DFT results

[r²SCAN] Zr5H8 [#87]: average Bader volume per Zr atom = 16.1 Å^3, average Bader volume per H atom = 6.8 Å^3
[r²SCAN] TiRuTe [F-43m] (remark: signs depend on the cell's orientation): piezoelectric modulus d14 = -26.3 pC/N
[r²SCAN+U] Mn2(SO4)(OH)2 [C2/c]: elastic stiffness C11 = 134 GPa, elastic stiffness C12 = 53.8 GPa, elastic stiffness C13 = 60.0 GPa, elastic stiffness C22 = 115 GPa, elastic stiffness C23 = 63.5 GPa, elastic stiffness C33 = 118 GPa
[r²SCAN] (1 0 0) CrLa2N4 surface [#62], outermost layer La, subsurface 2 N, N, Cr and LaN, from the bulk band edges: valence band maximum below the vacuum level = 4.22 eV
[r²SCAN] ScGe3 [#194]: V/N = 18.4 A^3/atom
[HSE06] Lu2NaRbO4 [#194]: computed direct band gap = 5.31 eV, computed band gap including spin-orbit coupling = 5.27 eV
[r²SCAN] Zn6PtCa2 [#164]: Re(ε) at 633 nm = -18, absorptive part ε2 of the complex permittivity for 633 nm light = 17
[v2-sregTM] NiRhP [#157], Se incorporated on the P sublattice (3-fold site), 1 in every 9 substituted: electronic DOS in a window of about ±0.4 eV centered on the Fermi energy = 0.422 states/eV per atom
[r²SCAN with HSE06 band edges] Ga5As3S3 [#25], N incorporated on the S sublattice, 2h site at (0.5, 0.34, 0.27), under the most favorable growth conditions for the defect (remark: further charges may be stable): formation energy with the Fermi level at midgap = 1.84 eV
[WC] NiY [#221], cell parameters taken from YPt: electronic DOS in a window of about ±0.2 eV centered on the Fermi energy = 0.734 states/eV per atom, avg. Fermi velocity vF = 5.801 10⁵ m/s, max. atomic spin moment ms = 0.000 μ_B
[r²SCAN+rVV10] C20H14N2 [#2]: average Bader volume per C atom = 11.8 Å^3, average Bader volume per H atom = 6.0 Å^3, average Bader volume per N atom = 15.4 Å^3
[r²SCAN] TcKRb2O4 [#82]: ΔE_hull = 21 meV per atom, cohesive energy (E_coh) = 4.19 eV per atom, calculated density = 3.84 g/cm3
[r²SCAN+rVV10] PaNaRb2Se4 [#10]: Vzz(Na) = 0.29 ×10²¹ V/m², sodium electric field gradient (EFG) asymmetry parameter = 0.80, magnitude of e²qQ/h at the Na site = 0.731 MHz, highest NQR transition frequency for Na = 0.403 MHz, Vzz(Pa) = -25.3 ×10²¹ V/m², protactinium electric field gradient (EFG) asymmetry parameter = 0.96
[r²SCAN] Zn3Au4Ti [#123], Ni incorporated on the Au sublattice, 1 in every 16 substituted: electronic DOS in a window of about ±0.4 eV centered on the Fermi energy = 0.475 states/eV per atom
[r²SCAN] CdSi7P2 [I-4m2]: magnetic moment = 0.00 μB per atom
[r²SCAN] cadmium borohydride (Cd(BH4)2) [#102]: Kurtz–Perry effective second-harmonic generation coefficient dKP = 0.95 pm/V, maximum SHG coefficient d for parallel pump and harmonic polarizations = 2.33 pm/V, Miller's rule coefficient Δ = 0.124 pm/V